Simulation summary

| formula | space group | theory | electron occupation of the 6s subshell per bismuth atom | bismuth 6s band centre (filled states only, valence band top at zero) [eV] | electron occupation of the 6p subshell per bismuth atom | bismuth 6p band centre (filled states only, valence band top at zero) [eV] | electron occupation of the 5s subshell per tellurium atom | tellurium 5s band centre (filled states only, valence band top at zero) [eV] |
|---|---|---|---|---|---|---|---|---|
| Bi2TeO6 | P2_1/c, #14 | r²SCAN | 1.8 | -7.74 | 1.3 | -3.02 | 0.7 | -9.08 |